Ti2Ta3Mo4 (space group P-3m1) by r²SCAN → shear modulus of elasticity 56.0 GPa, elastic modulus 154 GPa, Poisson ratio 0.37, density 11.4 g cm⁻³, bulk modulus (K) 201 GPa, A^U 0.90
Ni6IrPt (space group P4/mmm) by r²SCAN → shear modulus of elasticity 99.6 GPa, elastic modulus 261 GPa, Poisson ratio 0.31, density 13 g cm⁻³, bulk modulus (K) 230 GPa, A^U 0.59
TeSe2 (space group C2) by r2SCAN+D4 → shear modulus of elasticity 12 GPa, elastic modulus 29 GPa
Be2(BO3)(NO3) (space group P21) by r²SCAN → shear modulus of elasticity 33 GPa, elastic modulus 85 GPa
TmCuAl (space group P-62m) by r²SCAN → shear modulus of elasticity 48 GPa, elastic modulus 123 GPa
SrMnIrSi2 (space group I-4m2) by r²SCAN → shear modulus of elasticity 69.8 GPa, elastic modulus 165 GPa, Poisson ratio 0.18, density 7.31 g cm⁻³, bulk modulus (K) 85.7 GPa, A^U 0.51
Ca4AgInN2 (space group Amm2) by r²SCAN → shear modulus of elasticity 25.4 GPa, elastic modulus 65.0 GPa, Poisson ratio 0.28, density 4.00 g cm⁻³, bulk modulus (K) 48.0 GPa, A^U 0.79
CaMgAlPN4 (space group Pc) by r²SCAN → shear modulus of elasticity 76 GPa, elastic modulus 196 GPa